With r2SCAN+rVV10, we obtain for Sb2B4O8(C2O4) [#15] a unit cell volume (Z = 4) of 1021 Å³. With WC, we obtain for L12 TaIr3 a unit cell volume (Z = 1) of 58.97 Å³. Calculations on Ti2SnO6 [#162] with DFT-r2SCAN yield a unit cell volume of 96.75 Å³, a number of atoms in the cell of 9 and a volume per atom of 10.75 Å³. Calculations on SnPb2CGe2 [I-4m2] with DFT-PBEsol yield a unit cell volume (Z = 2) of 311.6 Å³. With PET-OMat-S (machine-learned potential), we obtain for NaInS2 [#164] a unit cell volume of 87.07 Å³ and a number of formula units Z of 1. Calculations on CuPdSe2 [#53] with DFT-r2SCAN yield a unit cell volume (8 atoms) of 171.2 Å³. With DFT-PBEsol, we obtain for Ir2AgCuAl2 [#99] a unit cell volume of 166.9 Å³ and a number of formula units Z of 2. Calculations on PdCo3Si8 [Cmmm] with SevenNet-0 (machine-learned potential) yield a unit cell volume (24 atoms) of 328.5 Å³. Calculations on AuAlO2 [#33] with DFT-r2SCAN yield a unit cell volume of 220.6 Å³, a number of formula units Z of 4 and a volume per atom of 13.79 Å³. Calculations on PaZrTc2 [#11] with DFT-r2SCAN yield a unit cell volume of 152.2 Å³, a number of formula units Z of 2 and a volume per atom of 19.03 Å³. Calculations on ScFe6Be6 [Immm] with DFT-r2SCAN yield a unit cell volume (26 atoms) of 274.6 Å³. Calculations on Ba2SrLa3Ca6 [#107] with vdW-DF3-opt1 yield a unit cell volume of 1004 Å³, a number of atoms in the cell of 24 and a volume per atom of 41.84 Å³. Calculations on Y2Ni3Al9 [#15] with DFT-r2SCAN yield a unit cell volume of 880.3 Å³ and a number of atoms in the cell of 56. Calculations on Ta2PdSe6 [#12] with r2SCAN+rVV10 yield a unit cell volume of 401.6 Å³, a number of formula units Z of 2 and a volume per atom of 22.31 Å³. Calculations on Sr2Pd4ZnSi3 [#115] with HSE12s yield a unit cell volume (10 atoms) of 187.6 Å³ and a volume per atom of 18.76 Å³. With HISS, we obtain for ordered Cd0.8Hg0.2S0.2Te0.8 [#160] a unit cell volume (hexagonal axes) of 980.1 Å³, a number of atoms in the cell of 30 and a volume per atom of 32.67 Å³.